{"formula": "triclinic As₄OsSi₄", "sg": "No. 1", "xc": "r2SCAN", "conventional cell volume (Z = 1) [Å³]": 169.8, "volume per atom [Å³]": 18.87}